Computed values

r2SCAN+rVV10 predicts that rhombohedral CaBi2Te4 [R-3m, No. 166] has a unit cell volume (hexagonal axes) of 723.2 Å³, a number of atoms in the cell of 21 and a volume per atom of 34.44 Å³.
DFT-LDA gives cubic Na2CdPb [F-43m, No. 216] a volume of the conventional unit cell (16 atoms) of 365.4 Å³.
MACE-MPA-0 (machine-learned potential) predicts that monoclinic Zr6B3N2 [C2/m, No. 12] has a unit-cell volume of 325.9 Å³ and a number of formula units Z of 2.
DFT (PBEsol) gives tetragonal Mn3Pt12Cu [P4/mmm, No. 123] a volume of the unit cell (16 atoms) of 230.8 Å³.
GFN1-xTB (tight binding) gives hexagonal MoPtSe4 [P-6m2, No. 187] a unit cell volume of 106.3 Å³ and a number of formula units Z of 1.
DFT (PBEsol) gives monoclinic GeSiN2O [P2_1, No. 4] a cell volume V of 128.9 Å³ and a number of formula units Z of 2.
r2SCAN meta-GGA predicts that NaAgZnF4 [Imma] has a unit cell volume of 395.9 Å³ and a number of atoms in the cell of 28.
PET-MAD-S 1.6 (machine-learned potential) predicts that HgZnS2 [P3m1] has a unit-cell volume of 90.62 Å³ and a number of formula units Z of 1.